Calculated properties

With r²SCAN, we obtain for spinel ZnRh2O4 a main Raman peak position of 484 1/cm, an integrated intensity of the strongest Raman line as a percentage of the total of 55, a Raman efficiency of the strongest peak of 1300 ×10⁻⁹ per cm per sr, a Raman efficiency summed over all modes of 2400 ×10⁻⁹ per cm per sr and an average high-frequency dielectric constant ε_∞ of 7.17.
With r²SCAN+rVV10 and r²SCAN, we obtain for Sb6O5F8 [P1, No. 1] a main Raman peak position of 348 1/cm, an integrated intensity of the strongest Raman line as a percentage of the total of 9, a Raman efficiency of the strongest peak of 69 ×10⁻⁹ per cm per sr, a Raman efficiency summed over all modes of 770 ×10⁻⁹ per cm per sr and an average high-frequency dielectric constant ε_∞ of 3.36.
With r²SCAN, we obtain for Cu3TaSe2S2 [Cmm2, No. 35] a main Raman peak position of 273 1/cm, an integrated intensity of the strongest Raman line as a percentage of the total of 24, a Raman efficiency of the strongest peak of 850 ×10⁻⁹ per cm per sr, a Raman efficiency summed over all modes of 3600 ×10⁻⁹ per cm per sr and an average high-frequency dielectric constant ε_∞ of 6.22.
Calculations on tetragonal Ba2YTaO6 with r²SCAN yield a main Raman peak position of 101 1/cm, an integrated intensity of the strongest Raman line as a percentage of the total of 26, a Raman efficiency of the strongest peak of 49 ×10⁻⁹ per cm per sr, a Raman efficiency summed over all modes of 190 ×10⁻⁹ per cm per sr and an average high-frequency dielectric constant ε_∞ of 4.26.
Calculations on CdI2-type HfS2 with r²SCAN+rVV10 and r²SCAN yield a main Raman peak position of 335 1/cm, an integrated intensity of the strongest Raman line as a percentage of the total of 78, a Raman efficiency of the strongest peak of 2100 ×10⁻⁹ per cm per sr, a Raman efficiency summed over all modes of 2700 ×10⁻⁹ per cm per sr and an average high-frequency dielectric constant ε_∞ of 7.49. When HfS2 (P-3m1) is measured, the electronic permittivity is 6.2 (in the basal plane, infrared reflectivity).
Calculations on Ba4PtTi2O10 [Cmce, No. 64] with r²SCAN yield a main Raman peak position of 724 1/cm, an integrated intensity of the strongest Raman line as a percentage of the total of 27, a Raman efficiency of the strongest peak of 390 ×10⁻⁹ per cm per sr, a Raman efficiency summed over all modes of 1500 ×10⁻⁹ per cm per sr and an average high-frequency dielectric constant ε_∞ of 4.60.
Calculations on TlSmP2Se6 [P21, No. 4] with r²SCAN+rVV10 and r²SCAN yield a main Raman peak position of 222 1/cm, an integrated intensity of the strongest Raman line as a percentage of the total of 35, a Raman efficiency of the strongest peak of 5900 ×10⁻⁹ per cm per sr, a Raman efficiency summed over all modes of 17000 ×10⁻⁹ per cm per sr and an average high-frequency dielectric constant ε_∞ of 7.46.
Calculations on Ag2MgSiS4 [I-4] with r²SCAN yield a main Raman peak position of 396 1/cm, an integrated intensity of the strongest Raman line as a percentage of the total of 24, a Raman efficiency of the strongest peak of 400 ×10⁻⁹ per cm per sr, a Raman efficiency summed over all modes of 1700 ×10⁻⁹ per cm per sr and an average high-frequency dielectric constant ε_∞ of 5.24.
Calculations on Ba3BiN [P63/mmc, No. 194] with r²SCAN+rVV10 and r²SCAN yield a main Raman peak position of 73 1/cm, an integrated intensity of the strongest Raman line as a percentage of the total of 63, a Raman efficiency of the strongest peak of 2200 ×10⁻⁹ per cm per sr, a Raman efficiency summed over all modes of 3400 ×10⁻⁹ per cm per sr and an average high-frequency dielectric constant ε_∞ of 9.73.
Calculations on K(NH3)2NH2 [C2221] with r²SCAN+rVV10 and r²SCAN yield a main Raman peak position of 3204 1/cm, an integrated intensity of the strongest Raman line as a percentage of the total of 16, a Raman efficiency of the strongest peak of 230 ×10⁻⁹ per cm per sr, a Raman efficiency summed over all modes of 1400 ×10⁻⁹ per cm per sr and an average high-frequency dielectric constant ε_∞ of 2.49.
With r²SCAN, we obtain for La3CuSiS7 [P63] a main Raman peak position of 395 1/cm, an integrated intensity of the strongest Raman line as a percentage of the total of 22, a Raman efficiency of the strongest peak of 320 ×10⁻⁹ per cm per sr, a Raman efficiency summed over all modes of 1500 ×10⁻⁹ per cm per sr and an average high-frequency dielectric constant ε_∞ of 6.49.
Calculations on two-layer pseudowollastonite (CaSiO3) [C2/c, No. 15] with r²SCAN yield a main Raman peak position of 577 1/cm, an integrated intensity of the strongest Raman line as a percentage of the total of 22, a Raman efficiency of the strongest peak of 26 ×10⁻⁹ per cm per sr, a Raman efficiency summed over all modes of 120 ×10⁻⁹ per cm per sr and an average high-frequency dielectric constant ε_∞ of 2.72.